{"compound": "Ga2AlAs3", "space_group": "P3m1, trigonal", "method": "PET-MAD-S 1.6+D3(BJ) (machine-learned potential)", "volume of the conventional unit cell (Z = 1) [Å³]": 134.9, "volume per atom [Å³]": 22.49}